DFT results

Q: What does r2SCAN give for cubic Co7Ir (Fm-3m, cubic) (remark: without LO-TO splitting)?
A: The ω_max(Γ) is 277 cm-1.

Task: estimate the r2SCAN result for La2Pt4ZnSi3 (P-4m2).
Answer: D(EF) with spin-orbit interaction 0.48 per eV per atom and E_coh (SOC) 5.49 eV/atom

Task: estimate the r2SCAN+rVV10 result for monoclinic K2OsBr4Cl2 (C2/m, monoclinic).
Answer: magnitude of the Os spin magnetic moment with spin-orbit coupling 1.08 μ_B

Task: estimate the PBEsol result for neutral Pt on the Al site (site 3 of 3) in tetragonal Pt2Ni3Al5 (P4/mmm, tetragonal) (40-atom cell).
Answer: density of states N(E) averaged over approximately EF ± 0.4 eV 0.441 states/eV per atom

Q: What does r2SCAN+rVV10 give for a (103)-oriented tetragonal Na3V2Mn2H12 surface (P-4, tetragonal)?
A: The E_surf is 0.63 J/m2.

Task: estimate the r2SCAN+SOC result for monoclinic AsSe2 (C2, monoclinic).
Answer: intrinsic charge-carrier density (ni, 600 K) 6.7e+14 cm^-3 and intrinsic charge-carrier density (ni, 900 K) 8.3e+16 cm^-3

Q: What does r2SCAN+rVV10 shifted to the HSE06 gap give for In2SBr (C2/m)?
A: The computed absorption onset relative to the band gap is 0.15 eV, the direct optical absorption onset E_onset at 10 μm⁻¹ is 2.64 eV, the absorption coefficient at 589 nm from direct transitions is 4.4 per μm and the photovoltaic efficiency limit of a 0.5 μm film from direct optical transitions is 21.6 %.

Task: estimate the r2SCAN result for orthorhombic C5H9DyN2O8 (C2221, orthorhombic).
Answer: refractive index for polarisation parallel to the a-axis 1.576, nb 1.614 and n (E ∥ c) 1.540

Task: estimate the r2SCAN+U result for monoclinic FeReF6 (C2/m, monoclinic).
Answer: net magnetization 0.12 μ_B/atom

Q: What does HSE06 give for orthorhombic strontium zinc oxide (SrZnO2) (Pnma, orthorhombic)?
A: The net magnetization is 0.00 μ_B/atom.

Task: estimate the r2SCAN+SOC result for electrons in Ca2TeO5 (C2/c).
Answer: max. power factor/τ (T = 300 K) 3.0 ×10¹⁰ W/(m K² s), max. power factor/τ (T = 600 K) 8.1 ×10¹⁰ W/(m K² s) and max. power factor/τ (T = 900 K) 14 ×10¹⁰ W/(m K² s)

Task: estimate the r2SCAN result for monoclinic NaNd2OsO6 (P21/c, monoclinic).
Answer: mean atomic spin moment of osmium including its induced spin density 3 μ_B

Q: What does PBEsol give for the (10-10) surface of Sr6SiSn2 (P-62m) (14.9 Å film)?
A: The electron work function is 2.45 eV.

Task: estimate the r2SCAN+rVV10 result for CsCrSe3 (P-1).
Answer: E_form -0.86 eV/atom

Task: estimate the G0W0@r2SCAN result for thorianite (thorium dioxide) (on the r2SCAN structure).
Answer: computed Eg (direct) 7.13 eV
When it is measured, the band gap is 5.5 eV (approximate).

Task: estimate the the RPA on formation and cohesion (on r2SCAN's orbitals) result for FeB-type zirconium monogermanide.
Answer: atomisation energy per atom within the random phase approximation (RPA) 5.77 eV/atom

Q: What does r2SCAN give for orthorhombic Hf6ZrNb (Amm2, orthorhombic)?
A: The resistivity × MFP, worst axis is 26.1 ×10⁻¹⁶ Ω m².

Q: What does r2SCAN, from the Fermi surface give for tetragonal MnCoGa (I4mm, tetragonal)?
A: The average plasma frequency is 5.82 eV.

Task: estimate the r2SCAN result for cubic Ca3AgO (Pm-3m, cubic).
Answer: elastic stiffness C11 79.6 GPa, elastic stiffness C12 39.1 GPa and elastic stiffness C44 35.8 GPa

Q: What does r2SCAN give for orthorhombic Pd6In3Hf2Ga (Cmmm, orthorhombic)?
A: The frequency of the lowest Γ-point optical mode (negative values denote imaginary frequencies) is 36.32 cm-1.

Task: estimate the r2SCAN result for stannite Cu2CdSnS4 (I-42m).
Answer: cell parameter a 5.582 Å and unit cell dimension c 10.88 Å
Experiment gives it a = 5.586, c = 10.83 Å (298 K).

Q: What does r2SCAN give for NbVZn4 (F-43m)?
A: The atomic volume is 14.3 A^3/atom.

Q: What does r2SCAN give for orthorhombic BaCa3Ge2 (Pmc21, orthorhombic) (at 300 K)?
A: The lattice thermal conductivity κL of an individual 100 nm crystallite along the a axis is 0.79 W/mK, the lattice thermal conductivity κL of an individual 100 nm crystallite along the b axis is 0.62 W/mK and the c-axis κph within one 100 nm crystallite is 0.72 W/mK.

Task: estimate the r2SCAN+rVV10 result for the Ag(111)/La-terminated X1 oxyorthosilicate-type La2SiO5(010) interface.
Answer: metal–substrate distance 2.42 Å